At the r2SCAN meta-GGA level, AgPtBr$_{2}$F$_{4}$ (C2/m) shows a N_4d(E$_{F}$) of Ag in states/(eV·Ag atom) of 0.77, a N_5d(E$_{F}$) of Pt in states/(eV·Pt atom) of 0.30, a N_4p(E$_{F}$) of Br in states/(eV·Br atom) of 0.80 and a N_2p(E$_{F}$) of F in states/(eV·F atom) of 0.059. According to r2SCAN meta-GGA, Yb$_{4}$Rh$_{7}$As$_{6}$ (Im$\bar{3}$m) has a CIE 1976 lightness of 76, a CIELAB red-green coordinate a* of -1, a CIE 1976 b* coordinate of 0.00 and a C* (CIELAB color) of 1. At the r2SCAN meta-GGA level, LaPd3Au2 (P6/mmm) shows a σ$_{abs}$/V for a small spherical nanoparticle in water at λ = 400–700 nm of 18 μm²/μm³ and a σ$_{abs}$/V for a small spherical nanoparticle in water at λ = 700–1350 nm of 4.0 μm²/μm³. According to r2SCAN+rVV10 shifted to the HSE06 gap, Sr$_{2}$SbI (R$\bar{3}$m) has an ordinary-ray index of refraction at a wavelength of 589 nm of 3.05 and a RI at 589 nm (along c) of 2.79. According to r2SCAN+U, Li$_{6}$Ni$_{2}$MnSc$_{2}$VMo$_{4}$O$_{16}$ (P222) has a B$_{0}$ of 145 GPa. At the r2SCAN meta-GGA level, La$_{4}$IrIn (C2/c) shows a Drude plasma frequency of 1.90 eV, an rms band velocity at the Fermi level of 2.46 ×10⁵ m/s, a ρ$_{0}$ × λ of 36.2 ×10⁻¹⁶ Ω m², a smallest principal plasma frequency of 1.70 eV, a maximum plasma energy ħω_p of 2.14 eV and a ρλ product along the best axis of 28.5 ×10⁻¹⁶ Ω m². According to r2SCAN meta-GGA, Pd$_{4}$Pt$_{3}$Ga (C2/m) has a Ga 4p orbital occupancy per atom of 2.1 and a centre of gravity of the occupied Ga 4p states with respect to the Fermi energy of -4.13 eV. According to r2SCAN meta-GGA, Fe$_{7}$Al$_{4}$Ge$_{6}$ (Im$\bar{3}$m) has an average net Bader charge per Fe atom of -0.17 e, an average net Bader charge per Al atom of 1.39 e and an average net Bader charge per Ge atom of -0.74 e. At the DD-RSH-CAM with spin-orbit coupling level, Hf3Ni3Sb4 (I-43d) shows a calculated bandgap difference (lowest direct − fundamental, DD-RSH-CAM) of 0.27 eV. According to HSE06 hybrid DFT, neutral V$_{In}$ (12-fold site) in Rh$_{2}$In$_{5}$ (C2/m) (28-site supercell) has a density of states N(E) averaged over approximately E$_{F}$ ± 0.4 eV of 0.241 states/eV per atom. According to HSE06 hybrid DFT, TlPbZrNbO$_{6}$ (R3m) has a volume of 14 Å3/atom. According to r2SCAN+rVV10, Nb$_{2}$MoSe$_{6}$ (C2/m) has a stiffness coefficient c$_{44}$ of 32.1 GPa, a stiffness coefficient c$_{55}$ of 31.8 GPa, a stiffness coefficient c$_{66}$ of 23.5 GPa, a stiffness coefficient c$_{15}$ of 14.4 GPa, a stiffness coefficient c$_{25}$ of 1.6 GPa and a stiffness coefficient c$_{35}$ of 25.2 GPa.